Calculations on Ti5TaN6 (C2/m, monoclinic) with r²SCAN yield a C44 of 220 GPa, a C55 of 218 GPa, a C66 of 190 GPa, a C15 of -43.3 GPa, a C25 of 40.7 GPa and a C35 of -0.7 GPa.

Experimentally, CuAlTe2 (I-42d) has a band gap of 2.06 eV (approximate). Calculations on CuAlTe2 (I-42d, tetragonal) with an optimally tuned hybrid with spin-orbit coupling yield a calculated energy band gap of 2.15 eV.

Calculations on Ag5Cu3(PO4)4 (C2/c, monoclinic) with r²SCAN yield an energy above the ground-state hull of 17 meV atom⁻¹, a cohesive energy of the solid of 4.48 eV atom⁻¹ and a ρ_calc of 5.36 g cm⁻³.

With r²SCAN, we obtain for YV2O6 (P-31m) a ΔH_f of -3.00 eV atom⁻¹.

With HSE, we obtain for the Pt interstitial (Pt_i) in a-HfSiO4 (averaged over sites) (remark: this method failed its lab check; a learned potential made the glass) an acceptor ionization energy (0/-1) of 4.56 eV, an acceptor level (0/-1) below E_c of 1.38 eV, a transition level (+2/0) above E_v of 2.46 eV and a transition level (+2/0) below E_c of 3.48 eV.

Calculations on holes in SrCa4Se5 (C2/m) with r2SCAN + SOC yield a thermopower at room temperature for a doping level of 1e+18 cm⁻³ of 490 μV K⁻¹, a thermopower at room temperature for a doping level of 1e+19 cm⁻³ of 294 μV K⁻¹, a thermopower at room temperature for a doping level of 1e+20 cm⁻³ of 122 μV K⁻¹ and a thermopower at room temperature for a doping level of 1e+21 cm⁻³ of 33 μV K⁻¹.

With r2SCAN+U, we obtain for V4Si4O13 (P-1) a bulk modulus K of 126 GPa.

Calculations on SrIrCuZn(11-20) (R3m, rhombohedral) (slab thickness = 6.4 Å) with optB88-vdW (remark: doubtful: it includes the strain energy of another functional's geometry) yield a surface formation energy of 1.14 J/m².

In the lab, CdTiO3 (R-3) shows a = 5.248, c = 14.906 Å (ilmenite, low-temperature form) and a density of 5.8 g/cm³ (ilmenite). With r²SCAN, we obtain for ilmenite CdTiO3 (R-3, rhombohedral) a lattice parameter a of 5.260 Å, a c of 14.92 Å, a ρ_calc of 5.805 g cm⁻³, a mean nearest-neighbour distance of 1.958 Å, a shortest center-to-vertex distance in the Cd coordination polyhedron of 2.230 Å and a largest Cd–ligand distance in the first coordination shell of 2.422 Å.

Calculations on Mg4Rh7P6 (Im-3m, cubic) with r²SCAN yield a calculated energy band gap of 0.00 eV.

With MACE-MPA-0 (machine-learned potential), we obtain for Zn-site Al (Al_Zn) in RuZn4 (I4/m, tetragonal) (1 out of 20) a substitution energy of -0.73 eV.

With r2SCAN+rVV10, we obtain for a TbMg (110) [Pm-3m]/V2O5 (001) [P2_1/m] junction (remark: this method failed a lab check: work of separation) a W_sep of 5.12 J/m².

With r2SCAN+U and HSE06, we obtain for LiMnP3O9 (P212121) a piezoelectric stress coefficient e_33 maximized over crystal orientation of 0.08 C/m², a maximum d_33 over all directions of 1.1 pC/N, a largest shear component of the piezoelectric strain tensor of 2.8 pC/N, a magnitude of the hydrostatic piezoelectric coefficient d_h of 0.0 pC/N, a maximum longitudinal g coefficient of 18.2 mV m/N and a highest thickness coupling coefficient k_t² of 0.1 %.

With r2SCAN+D3(BJ)-ATM, we obtain for BaSrMgB2S6 (Cm) (+2% biaxial strain in the (100) plane) a calculated minimum direct band gap of 2.161 eV.

With HSE, we obtain for BaSn2BrF5 (P4/nmm, tetragonal) a calculated energy band gap of 3.47 eV.

Calculations on V2Si2O7 (P-1, triclinic) with r2SCAN+rVV10 yield a shear modulus G of 80 GPa and a Young's modulus (Y) of 208 GPa.